Computed values

compound; symmetry; method; remark; result
LaBiAl2O6; R3; MACE-MPA-0 (machine-learned potential); -; "unit cell volume (hexagonal axes, 30 atoms) 340.7 Å³; volume per atom 11.36 Å³"
VMo2S4; P-1; DFT (r2SCAN); -; unit cell volume (Z = 2) 232.1 Å³
monoclinic ordered Cd0.25Mg0.75Te; Cm; PET-OMat-S (machine-learned potential); -; "unit cell volume 559.8 Å³; number of atoms in the cell 16; volume per atom 34.99 Å³"
MoSnO4; P213; DFT (r2SCAN); -; "unit cell volume 393.7 Å³; number of formula units Z 4"
hexagonal Hf3Al3C5; P63/mmc; SevenNet-0 (machine-learned potential); -; "unit cell volume (Z = 2) 263.8 Å³; volume per atom 11.99 Å³"
MgSc2Ga2; P4/mbm; DFT (r2SCAN); -; "unit cell volume (10 atoms) 198.9 Å³; volume per atom 19.89 Å³"
orthorhombic Cd2Pb2S2SeTe; Amm2; DFT (r2SCAN); -; "unit cell volume 507.3 Å³; number of atoms in the cell 16"
Li4SbN3; Ibca; DFT (r2SCAN); -; "unit cell volume 684.2 Å³; number of atoms in the cell 64; volume per atom 10.69 Å³"
tetragonal SnPb4S3Se2; I4/mmm; DFT-PBEsol; -; unit cell volume (20 atoms) 528.0 Å³
orthorhombic V6WPd; Pmmm; MACE-MPA-0 (machine-learned potential); -; "unit cell volume 111.4 Å³; number of formula units Z 1"
orthorhombic VRuO4; Cmmm; CHGNet 0.3.0 (machine-learned potential); doubtful: it relaxed to a cell whose proportions differ from the given one's by over 8%; "unit cell volume 127.9 Å³; number of formula units Z 2; volume per atom 10.66 Å³"
trigonal Sc2TiN3; P-3m1; DFT (r2SCAN); -; unit cell volume (Z = 1) 63.78 Å³
tetragonal CoTi3; P4/mmm; EAM (force field); -; unit cell volume (4 atoms) 63.98 Å³
rhombohedral ordered HgS0.6Se0.4; R3m; DFT-PBEsol; -; "unit cell volume (hexagonal axes) 801.5 Å³; number of atoms in the cell 30; volume per atom 26.72 Å³"
Hf3Zr3Ru4Ir2; P4/mmm; HSEsol; -; unit cell volume (12 atoms) 201.2 Å³
Rb2NaNbSe4; Fddd; r²SCAN+rVV10; -; "unit cell volume 2193 Å³; number of formula units Z 8"
monoclinic CaY2H4O2; C2/m; DFT (r2SCAN); -; "unit cell volume 230.9 Å³; number of atoms in the cell 18"
LaScSi; I4/mmm; DFT (r2SCAN); -; unit cell volume (Z = 4) 306.3 Å³
MoOCl2; C2/m; B3LYP; it relaxed far from the starting structure; unit cell volume (Z = 4) 469.8 Å³
triclinic LiMnRuBr6; P-1; r²SCAN+U+rVV10; -; unit cell volume (18 atoms) 446.6 Å³
Rb2NiVF6; Fm-3m; r²SCAN+U; -; unit cell volume (40 atoms) 563.2 Å³
tetragonal CdBeTe2; I-42d; DFT (r2SCAN); -; unit cell volume (16 atoms) 450.9 Å³
hexagonal NbWAl; P-6m2; DFT-PBE; -; "unit cell volume 50.66 Å³; number of atoms in the cell 3"
trigonal KLuCdF6; P-3; DFT (r2SCAN); -; unit cell volume (18 atoms) 243.4 Å³
In3Ga2PAs4; R3m; GFN1-xTB (tight binding); -; "unit cell volume (hexagonal axes) 760.6 Å³; number of atoms in the cell 30"
Ga2Si2O7; C2/m; DFT (r2SCAN); -; unit cell volume (22 atoms) 228.5 Å³
trigonal SrAu2Ga2Sn; P-3m1; DFT (r2SCAN); -; "unit cell volume 135.8 Å³; number of atoms in the cell 6; volume per atom 22.64 Å³"
tetragonal Zr3Ga2; P4/mbm; PET-MAD-S 1.6 (machine-learned potential); -; "unit cell volume 199.9 Å³; number of formula units Z 2"
Pb2HfTiO6; R3m; BLYP; -; "unit cell volume (hexagonal axes) 424.5 Å³; number of formula units Z 3; volume per atom 14.15 Å³"
Rb2NaFeF6; Fm-3m; r²SCAN+U; -; unit cell volume (40 atoms) 602.0 Å³
orthorhombic K3Au5In; Imma; DFT-PBE; -; "unit cell volume 973.4 Å³; number of formula units Z 4"
half-Heusler LiZnAs; -; DFT (LDA); -; "unit cell volume 195.8 Å³; number of atoms in the cell 12"